DFT results

crystal, space group, functional, result
Th3ScPb3Bi, R3m, r2SCAN, "cell volume (hexagonal axes, Z = 3) 775.9 Å³"
W2NbAl9, P-1, PBE, unit cell volume (Z = 1) 185.6 Å³
NaBa3TaO6, R-3c, r2SCAN, unit cell volume (hexagonal axes) 1096 Å³; number of atoms in the cell 66; volume per atom 16.60 Å³
TlCrSe2, P-3m1, r2SCAN+rVV10, unit-cell volume (4 atoms) 93.12 Å³; volume per atom 23.28 Å³
SnSb2Se3S, Pnma, r2SCAN+rVV10, conventional cell volume (Z = 4) 773.6 Å³; volume per atom 27.63 Å³
YSbSe3, Pnma, r2SCAN+rVV10, volume of the unit cell 519.0 Å³; number of formula units Z 4
KZrS2, R-3m, r2SCAN+rVV10, cell volume V (hexagonal axes) 266.0 Å³; number of atoms in the cell 12; volume per atom 22.17 Å³
NaAlGeO4, I-4, HSE06, unit cell volume 198.8 Å³; number of atoms in the cell 14
BaLaPd4GeSi3, P4/nmm, r2SCAN, conventional cell volume (20 atoms) 402.0 Å³
Ir2ZnSi, P4/mmm, r2SCAN, unit cell volume (Z = 1) 53.36 Å³; volume per atom 13.34 Å³
CoFePdNi5, P4/mmm, PBE, volume of the unit cell (8 atoms) 93.26 Å³; volume per atom 11.66 Å³
WTiN, Pmn2_1, PET-OMat-S (machine-learned potential), volume of the unit cell (Z = 2) 73.11 Å³; volume per atom 12.18 Å³